Task: estimate the PET-OMat-S+D3(BJ) (machine-learned potential) result for a neutral Ga vacancy (next to 2 As and 2 Sb) in Ga6PAs2Sb3 (space group Cm) (36-atom cell, from the pure elements).
Answer: formation energy 2.00 eV

Q: What does r2SCAN meta-GGA give for Co2P (space group Pnma)?
A: The shear modulus is 86.7 GPa, the Young's modulus is 228 GPa, the Poisson ratio is 0.31, the density is 7.75 g/cm³, the hydrostatic bulk modulus is 195 GPa and the universal anisotropy index is 0.66.
In experiments on Co2P (Pnma), the density is 7.55 g/cm³ (X-ray).